Simulation summary

When CrV2Te4 in Cm is calculated with Meep, on r²SCAN, the wire-grid extinction ratio at 193 nm is 22.3 dB and the wire-grid transmittance at 193 nm is 27 %.